Calculated properties

trigonal V3Te4Se2 in P3m1, no. 156 by HSE → computed band gap 0.0 eV
C7H7AgO3S in P21/c by HSE → computed band gap 4.7 eV
tetragonal NbRuMgO6 in P42nm, no. 102 by HSE → computed band gap 2.4 eV
LiLa2Rh4As3 in P-4m2 by HSE → computed band gap 0.0 eV